1. orthorhombic Ca2RuO3I in Cmcm, u: 4.8, double counting: following, kelvin: 600: PBEsol+DMFT at 600 K with U = 4.8 eV, paramagnetic energy gap from paramagnetic DMFT 0.4 eV, largest long-time local moment (z component, paramagnetic DMFT) 0.9 μ_B, largest instantaneous local magnetic moment along one axis from DMFT 1.41 μ_B
2. monoclinic ferrous fluoride in C2/m, double counting: following, kelvin: 600: PBEsol+DMFT at 600 K, paramagnetic energy gap from paramagnetic DMFT 4.6 eV, largest long-time local moment (z component, paramagnetic DMFT) 3.9 μ_B, largest instantaneous local magnetic moment along one axis from DMFT 3.94 μ_B